Calculated properties

Within r2SCAN+U, GdAg₇Mn₇InF₄₈ (#1) is found to have a cell volume (64 atoms) of 835.2 Å³. Within r2SCAN, BaPbAc₂Ni₂Ru₂O₁₂ (#148) is found to have a cell volume (hexagonal axes, Z = 6) of 1517 Å³ and a volume per atom of 12.64 Å³. Within PET-MAD-S 1.6 (machine-learned potential), Os2Si3 (Pbcn) is found to have a cell volume (40 atoms) of 562.6 Å³. Within r2SCAN, La2Ni4ZnSi3 (P4mm) is found to have a cell volume of 165.6 Å³ and a number of formula units Z of 1. In₂GaSb₂As (#44) was studied in r2SCAN, where its cell volume (12 atoms) equals 369.7 Å³. Within r2SCAN, orthorhombic Cu₂GeSe₃ is found to have a cell volume (12 atoms) of 258.8 Å³ and a volume per atom of 21.57 Å³. TcMn₂Ga₂Al₁₀ (#8) was studied in PBE, where its cell volume equals 449.7 Å³, its number of formula units Z equals 2 and its volume per atom equals 14.99 Å³. Zr2MoB2 (P4/mbm) was studied in r2SCAN, where its cell volume (10 atoms) equals 137.5 Å³ and its volume per atom equals 13.75 Å³.